Calculated properties

HSE (25% exact exchange in Si, 33% in Ge) defect energies with mass action predicts that gallium-doped Ge–15% Si alloy grown at 575 °C with a dopant concentration of 10^19.8 cm⁻³ has a base-10 logarithm of the hole concentration per cm³ of 19.80 and a supersaturation of the dopant of -0.222 eV. VASP (PBEsol with hybrid band edges) predicts that GaAs:Be (N_Be = 10^20.7 cm⁻³, T$_{growth}$ = 900 °C, anion share = 0.79) has a base-10 logarithm of the hole concentration per cm³ of 20.32, an acceptor level above the valence band maximum of 0.0202 eV and a log₁₀(solubility/cm⁻³) of 20.25. Our DFT code (r²SCAN) gives GaSe grown at 900 °C and anion share 1 with Cd and Te doping concentrations of 10^19 and 10^20.7 cm⁻³ a base-10 logarithm of the hole concentration per cm³ of 18.30, an acceptor level above the valence band maximum of 0.124 eV, a log₁₀(solubility/cm⁻³) of 18.05 and a supersaturation of the dopant of 0.384 eV. VASP (PBEsol) predicts that SnSe, doped with 10^19.48 cm⁻³ Na, grown at 300 °C with anion share 1 has a base-10 logarithm of the hole concentration per cm³ of 19.66, an acceptor level above the valence band maximum of 0.00147 eV, a log₁₀(solubility/cm⁻³) of 20.32 and a supersaturation of the dopant of -0.228 eV. VASP (PBEsol with hybrid band edges) predicts that Ge grown at 550 °C and doped with Ga to 10^20.3 cm⁻³ has a base-10 logarithm of the hole concentration per cm³ of 20.30. VASP (PBEsol with hybrid band edges) gives GaSb:Cd (N_Cd = 10^15.6 cm⁻³, T$_{growth}$ = 400 °C, anion share = 0) a base-10 logarithm of the hole concentration per cm³ of 17.93, an acceptor level above the valence band maximum of 0.0118 eV, a decimal logarithm of the compensation charge density in cm⁻³ of 13.44 and a supersaturation of the dopant of -0.504 eV. VASP (PBEsol with hybrid band edges) predicts that GaAs doped to 10^16.85 cm⁻³ with magnesium, grown at 580 °C in 10^−1 bar of hydrogen with the anion chemical potential a fraction 0.5 of the way from the anion-poor to the anion-rich limit, and subsequently annealed at 550 °C has a base-10 logarithm of the hole concentration per cm³ of 16.84, an acceptor level above the valence band maximum of 0.0203 eV and a supersaturation of the dopant of -0.323 eV. Our DFT code (r²SCAN) predicts that MoS$_2$:Nb (N_Nb = 10^19.5 cm⁻³, T$_{growth}$ = 700 °C, anion share = 0.7) has a base-10 logarithm of the hole concentration per cm³ of 19.04 and a supersaturation of the dopant of -0.519 eV. VASP (PBEsol with hybrid band edges) gives BAs, doped with 10^19.2 cm⁻³ Be, grown at 900 °C with anion share 1 a base-10 logarithm of the hole concentration per cm³ of 19.20, an acceptor level above the valence band maximum of 0.0474 eV, a log₁₀(solubility/cm⁻³) of 19.22 and a supersaturation of the dopant of -0.0101 eV. VASP (PBEsol with hybrid band edges) gives WS$_2$:Nb (N_Nb = 10^20.64 cm⁻³, T$_{growth}$ = 1100 °C, anion share = 0.7) a base-10 logarithm of the hole concentration per cm³ of 20.64, an acceptor level above the valence band maximum of 0.186 eV and a supersaturation of the dopant of 0.140 eV. HSE (25% exact exchange in Si, 33% in Ge) defect energies with mass action gives Si, doped with 10^19.45 cm⁻³ B, grown at 1200 °C a base-10 logarithm of the hole concentration per cm³ of 19.45 and a supersaturation of the dopant of -0.109 eV. VASP (PBEsol with hybrid band edges) predicts that InSe:P (N_P = 10^18.1 cm⁻³, T$_{growth}$ = 650 °C, anion share = 1) has a base-10 logarithm of the hole concentration per cm³ of 15.21.